DFT results

We ran r2SCAN+U on the (110) surface of NaGdTi2O6 in Pmn21, no. 31 and found that its surface formation energy is 1.3 J m-2.
We ran r2SCAN on the (312) surface of Mn2NiBe in P4/nmm, no. 129 and found that its surface formation energy is 2.1 J m-2.
We ran r2SCAN on the (010) surface of La5Ge6 in Cmmm, no. 65 and found that its surface formation energy is 0.7 J m-2.
When the (131) surface of Er2NiSn6 in Cmmm, no. 65 (spin-unpolarized) is calculated with r2SCAN, the surface formation energy is 0.9 J m-2.